First-principles data

At the DFT-r2SCAN level, tetragonal Ac5HgCI [I4mm] (remark: the magnetic order is undecided) shows a magnetic moment of 0.66 μB per formula unit.
According to DFT-PBEsol, orthorhombic GdScS3 [Pnma] (remark: in its own antiferromagnetic order) has a magnetic moment of 0.00 μB per formula unit.